Crystal & Space group & Theory & Result \\
\hline
CCaGa$_{2}$Ru$_{2}$ & No. 123 & r2SCAN meta-GGA & electron occupation of the 4d subshell per ruthenium atom 7.2; DOS-weighted average of E − E$_{F}$ over occupied Ru 4d states -2.95 eV; electron occupation of the 4s subshell per gallium atom 1.2; DOS-weighted average of E − E$_{F}$ over occupied Ga 4s states -7.21 eV; electron occupation of the 4p subshell per gallium atom 2.3; DOS-weighted average of E − E$_{F}$ over occupied Ga 4p states -3.16 eV \\
BTiW & No. 69 & r2SCAN meta-GGA & electron occupation of the 3d subshell per titanium atom 2.9; DOS-weighted average of E − E$_{F}$ over occupied Ti 3d states -2.00 eV; electron occupation of the 5d subshell per tungsten atom 4.9; DOS-weighted average of E − E$_{F}$ over occupied W 5d states -2.95 eV; electron occupation of the 2p subshell per boron atom 2.6; DOS-weighted average of E − E$_{F}$ over occupied B 2p states -3.61 eV \\
CuFeRhO4 & P4122 & r2SCAN+U & electron occupation of the 3d subshell per copper atom 9.3; centre of gravity of the occupied Cu 3d states with respect to the top of the valence band -3.88 eV; electron occupation of the 3d subshell per iron atom 5.7; centre of gravity of the occupied Fe 3d states with respect to the top of the valence band -6.73 eV; electron occupation of the 4d subshell per rhodium atom 7.3; centre of gravity of the occupied Rh 4d states with respect to the top of the valence band -2.59 eV \\
Br$_{4}$FeTl & No. 141 & r2SCAN+U+rVV10 & electron occupation of the 6s subshell per thallium atom 2.0; centre of gravity of the occupied Tl 6s states with respect to the top of the valence band -3.00 eV; electron occupation of the 6p subshell per thallium atom 0.8; electron occupation of the 3d subshell per iron atom 5.9; centre of gravity of the occupied Fe 3d states with respect to the top of the valence band -5.42 eV; electron occupation of the 4p subshell per bromine atom 5.4 \\
La$_{2}$NaO$_{6}$Rh & No. 14 & r2SCAN meta-GGA & electron occupation of the 5d subshell per lanthanum atom 1.1; centre of gravity of the occupied La 5d states with respect to the top of the valence band -3.14 eV; electron occupation of the 4f subshell per lanthanum atom 0.2; centre of gravity of the occupied La 4f states with respect to the top of the valence band -2.21 eV; electron occupation of the 4d subshell per rhodium atom 6.6; centre of gravity of the occupied Rh 4d states with respect to the top of the valence band -4.33 eV \\
C$_{14}$H$_{18}$Br$_{2}$N$_{2}$O$_{2}$ & No. 14 & r2SCAN+rVV10 & electron occupation of the 2p subshell per carbon atom 2.7; centre of gravity of the occupied C 2p states with respect to the top of the valence band -5.06 eV; electron occupation of the 1s subshell per hydrogen atom 0.6; centre of gravity of the occupied H 1s states with respect to the top of the valence band -5.35 eV; electron occupation of the 2p subshell per oxygen atom 4.6; centre of gravity of the occupied O 2p states with respect to the top of the valence band -3.58 eV \\
C$_{10}$H$_{5}$Cl$_{2}$NO$_{2}$ & No. 2 & r2SCAN+rVV10 & electron occupation of the 2p subshell per carbon atom 2.6; centre of gravity of the occupied C 2p states with respect to the top of the valence band -5.17 eV; electron occupation of the 1s subshell per hydrogen atom 0.6; centre of gravity of the occupied H 1s states with respect to the top of the valence band -6.17 eV; electron occupation of the 2p subshell per oxygen atom 4.7; centre of gravity of the occupied O 2p states with respect to the top of the valence band -3.72 eV \\
Ba3SrY2Sb2O12 & R3 & r2SCAN meta-GGA & electron occupation of the 5p subshell per barium atom 5.9; centre of gravity of the occupied Ba 5p states with respect to the top of the valence band -10.46 eV; electron occupation of the 4d subshell per yttrium atom 1.4; centre of gravity of the occupied Y 4d states with respect to the top of the valence band -2.35 eV; electron occupation of the 5s subshell per antimony atom 0.7; centre of gravity of the occupied Sb 5s states with respect to the top of the valence band -7.16 eV \\
KHg2RhCl8 & P-1 & r2SCAN+rVV10 & electron occupation of the 3p subshell per potassium atom 6.0; centre of gravity of the occupied K 3p states with respect to the top of the valence band -12.32 eV; electron occupation of the 5d subshell per mercury atom 10; centre of gravity of the occupied Hg 5d states with respect to the top of the valence band -5.81 eV; electron occupation of the 4d subshell per rhodium atom 7.6; centre of gravity of the occupied Rh 4d states with respect to the top of the valence band -2.16 eV \\
CaPdO3 & Imma & r2SCAN meta-GGA & electron occupation of the 4d subshell per palladium atom 7.9; centre of gravity of the occupied Pd 4d states with respect to the top of the valence band -4.02 eV; electron occupation of the 2p subshell per oxygen atom 5.0; centre of gravity of the occupied O 2p states with respect to the top of the valence band -2.79 eV \\
C$_{2}$Ga$_{3}$NZr$_{6}$ & No. 12 & r2SCAN meta-GGA & electron occupation of the 4d subshell per zirconium atom 2.8; DOS-weighted average of E − E$_{F}$ over occupied Zr 4d states -2.79 eV; electron occupation of the 4s subshell per gallium atom 1.2; DOS-weighted average of E − E$_{F}$ over occupied Ga 4s states -6.15 eV; electron occupation of the 4p subshell per gallium atom 2.2; DOS-weighted average of E − E$_{F}$ over occupied Ga 4p states -2.22 eV \\
CuF$_{6}$GaZn & No. 163 & r2SCAN meta-GGA & electron occupation of the 3d subshell per copper atom 9.9; electron occupation of the 3d subshell per zinc atom 10; DOS-weighted average of E − E$_{F}$ over occupied Zn 3d states -7.44 eV; electron occupation of the 4s subshell per gallium atom 0.4; DOS-weighted average of E − E$_{F}$ over occupied Ga 4s states -10.40 eV \\
CuPd$_{8}$Si$_{2}$ & No. 12 & r2SCAN meta-GGA & electron occupation of the 4d subshell per palladium atom 9.3; DOS-weighted average of E − E$_{F}$ over occupied Pd 4d states -3.03 eV; electron occupation of the 3d subshell per copper atom 9.8; DOS-weighted average of E − E$_{F}$ over occupied Cu 3d states -2.09 eV; electron occupation of the 3p subshell per silicon atom 2.6; DOS-weighted average of E − E$_{F}$ over occupied Si 3p states -4.81 eV \\
BaLi$_{2}$Si & No. 59 & r2SCAN meta-GGA & electron occupation of the 5p subshell per barium atom 6.0; DOS-weighted average of E − E$_{F}$ over occupied Ba 5p states -14.21 eV; electron occupation of the 3p subshell per silicon atom 4.3; DOS-weighted average of E − E$_{F}$ over occupied Si 3p states -1.30 eV \\
BaGeIn & No. 156 & r2SCAN meta-GGA & electron occupation of the 4s subshell per germanium atom 1.4; DOS-weighted average of E − E$_{F}$ over occupied Ge 4s states -8.47 eV; electron occupation of the 4p subshell per germanium atom 3.3; DOS-weighted average of E − E$_{F}$ over occupied Ge 4p states -2.41 eV \\
C16H8O10V2 & I4122 & r2SCAN+rVV10 & electron occupation of the 2p subshell per oxygen atom 4.7; centre of gravity of the occupied O 2p states with respect to the top of the valence band -5.03 eV \\
B$_{6}$Ce$_{2}$Ni$_{21}$ & No. 225 & r2SCAN meta-GGA & electron occupation of the 5d subshell per cerium atom 3.1; DOS-weighted average of E − E$_{F}$ over occupied Ce 5d states -3.45 eV; electron occupation of the 4f subshell per cerium atom 1.1; DOS-weighted average of E − E$_{F}$ over occupied Ce 4f states -1.89 eV; electron occupation of the 3d subshell per nickel atom 8.8; DOS-weighted average of E − E$_{F}$ over occupied Ni 3d states -2.14 eV \\
Ba$_{3}$Bi$_{2}$InO$_{9}$ & No. 164 & r2SCAN meta-GGA & electron occupation of the 5s subshell per indium atom 0.5; DOS-weighted average of E − E$_{F}$ over occupied In 5s states -6.24 eV; electron occupation of the 5p subshell per indium atom 0.7; DOS-weighted average of E − E$_{F}$ over occupied In 5p states -4.43 eV; electron occupation of the 2p subshell per oxygen atom 5.1; DOS-weighted average of E − E$_{F}$ over occupied O 2p states -3.14 eV \\
BaAg2SnGe & I4mm & r2SCAN meta-GGA & electron occupation of the 5p subshell per tin atom 3.3; DOS-weighted average of E − E$_{F}$ over occupied Sn 5p states -2.29 eV; electron occupation of the 4s subshell per germanium atom 1.6; DOS-weighted average of E − E$_{F}$ over occupied Ge 4s states -8.32 eV; electron occupation of the 4p subshell per germanium atom 3.4; DOS-weighted average of E − E$_{F}$ over occupied Ge 4p states -2.35 eV \\
AuBa$_{2}$BiPd$_{6}$ & No. 148 & r2SCAN meta-GGA & electron occupation of the 6s subshell per bismuth atom 1.7; DOS-weighted average of E − E$_{F}$ over occupied Bi 6s states -11.73 eV; electron occupation of the 6p subshell per bismuth atom 3.4; DOS-weighted average of E − E$_{F}$ over occupied Bi 6p states -3.51 eV \\
In$_{3}$IrSc$_{8}$ & No. 186 & r2SCAN meta-GGA & electron occupation of the 5p subshell per indium atom 2.9; DOS-weighted average of E − E$_{F}$ over occupied In 5p states -1.93 eV \\
CuZn2AsO6 & C2/c & r2SCAN meta-GGA & electron occupation of the 3d subshell per copper atom 9.0; centre of gravity of the occupied Cu 3d states with respect to the top of the valence band -2.82 eV; electron occupation of the 3d subshell per zinc atom 9.9; centre of gravity of the occupied Zn 3d states with respect to the top of the valence band -4.82 eV; electron occupation of the 4s subshell per arsenic atom 0.6; centre of gravity of the occupied As 4s states with respect to the top of the valence band -10.04 eV \\
C$_{7}$H$_{9}$NOS & No. 14 & r2SCAN+rVV10 & electron occupation of the 2p subshell per carbon atom 2.9; centre of gravity of the occupied C 2p states with respect to the top of the valence band -4.56 eV; electron occupation of the 1s subshell per hydrogen atom 0.6; centre of gravity of the occupied H 1s states with respect to the top of the valence band -5.62 eV; electron occupation of the 2p subshell per oxygen atom 4.8; centre of gravity of the occupied O 2p states with respect to the top of the valence band -2.85 eV \\
C$_{12}$H$_{14}$Cl$_{8}$N$_{2}$Sb$_{2}$ & No. 2 & r2SCAN+rVV10 & electron occupation of the 5p subshell per antimony atom 1.6; centre of gravity of the occupied Sb 5p states with respect to the top of the valence band -3.76 eV; electron occupation of the 2p subshell per carbon atom 2.7; centre of gravity of the occupied C 2p states with respect to the top of the valence band -5.59 eV; electron occupation of the 3p subshell per chlorine atom 5.5; centre of gravity of the occupied Cl 3p states with respect to the top of the valence band -2.20 eV \\
Ac$_{2}$CdMnO$_{6}$ & No. 12 & r2SCAN+U & electron occupation of the 5f subshell per actinium atom 0.4; centre of gravity of the occupied Ac 5f states with respect to the top of the valence band -2.14 eV; electron occupation of the 2p subshell per oxygen atom 4.9; centre of gravity of the occupied O 2p states with respect to the top of the valence band -1.93 eV \\
Cd$_{2}$Li$_{4}$Sn & No. 166 & r2SCAN meta-GGA & electron occupation of the 4d subshell per cadmium atom 10; DOS-weighted average of E − E$_{F}$ over occupied Cd 4d states -9.16 eV; electron occupation of the 5s subshell per tin atom 1.6; DOS-weighted average of E − E$_{F}$ over occupied Sn 5s states -7.07 eV; electron occupation of the 5p subshell per tin atom 4.2; DOS-weighted average of E − E$_{F}$ over occupied Sn 5p states -1.80 eV \\
chalcopyrite CuGaS2 & I-42d & r2SCAN meta-GGA & electron occupation of the 3d subshell per copper atom 9.8; centre of gravity of the occupied Cu 3d states with respect to the top of the valence band -1.81 eV; electron occupation of the 4s subshell per gallium atom 1.0; centre of gravity of the occupied Ga 4s states with respect to the top of the valence band -8.64 eV; electron occupation of the 4p subshell per gallium atom 1.7; electron occupation of the 3p subshell per sulfur atom 4.7 \\
wurtzite magnesium telluride & - & r2SCAN+rVV10 & electron occupation of the 5s subshell per tellurium atom 1.9; centre of gravity of the occupied Te 5s states with respect to the top of the valence band -9.89 eV; electron occupation of the 5p subshell per tellurium atom 5.3; centre of gravity of the occupied Te 5p states with respect to the top of the valence band -1.41 eV \\
L21 Cu$_{2}$GdIn & - & r2SCAN meta-GGA & electron occupation of the 5d subshell per gadolinium atom 2.6; DOS-weighted average of E − E$_{F}$ over occupied Gd 5d states -2.29 eV; electron occupation of the 4f subshell per gadolinium atom 7.0; DOS-weighted average of E − E$_{F}$ over occupied Gd 4f states -5.00 eV; electron occupation of the 3d subshell per copper atom 9.7; DOS-weighted average of E − E$_{F}$ over occupied Cu 3d states -2.94 eV \\
Au$_{3}$Pd$_{6}$Zn & No. 11 & r2SCAN meta-GGA & electron occupation of the 4d subshell per palladium atom 9.4; DOS-weighted average of E − E$_{F}$ over occupied Pd 4d states -2.27 eV; electron occupation of the 5d subshell per gold atom 9.7; DOS-weighted average of E − E$_{F}$ over occupied Au 5d states -4.04 eV; electron occupation of the 3d subshell per zinc atom 10; DOS-weighted average of E − E$_{F}$ over occupied Zn 3d states -6.91 eV \\
H$_{4}$Th$_{2}$Tl & No. 140 & r2SCAN meta-GGA & electron occupation of the 6p subshell per thallium atom 2.0; DOS-weighted average of E − E$_{F}$ over occupied Tl 6p states -1.81 eV; electron occupation of the 1s subshell per hydrogen atom 1.0; DOS-weighted average of E − E$_{F}$ over occupied H 1s states -5.16 eV \\
Mn$_{2}$NbO$_{8}$Zr & No. 65 & r2SCAN+U & electron occupation of the 3d subshell per manganese atom 4.8; DOS-weighted average of E − E$_{F}$ over occupied Mn 3d states -4.72 eV; electron occupation of the 4d subshell per zirconium atom 1.7; DOS-weighted average of E − E$_{F}$ over occupied Zr 4d states -4.78 eV; electron occupation of the 4d subshell per niobium atom 2.5; DOS-weighted average of E − E$_{F}$ over occupied Nb 4d states -5.18 eV \\